DFT results

## Hf$_2$InP in P6$_3$/mmc, No. 194
Ziman's formula (on r2SCAN's electron-phonon coupling, with PBEsol's spin-orbit correction) results
phonon-limited TCR at 300 K (r2SCAN, including any SOC correction): 0.351 % per K

## In$_3$SbTe$_2$ in Immm, No. 71
Ziman's formula (on r2SCAN's electron-phonon coupling, with PBEsol's spin-orbit correction) results
phonon-limited TCR at 300 K (r2SCAN, including any SOC correction): 0.343 % per K

## α-Ta$_5$Si$_3$ in I4/mcm, No. 140, spin-orbit: if heavy
Ziman's formula (on r2SCAN's electron-phonon coupling, with PBEsol's spin-orbit correction) results
phonon-limited TCR at 300 K (r2SCAN, including any SOC correction): 0.373 % per K

## Hf$_3$C$_2$N in Immm, No. 71, spin-orbit: if heavy
Ziman's formula (on r2SCAN's electron-phonon coupling, with PBEsol's spin-orbit correction) results
phonon-limited TCR at 300 K (r2SCAN, including any SOC correction): 0.478 % per K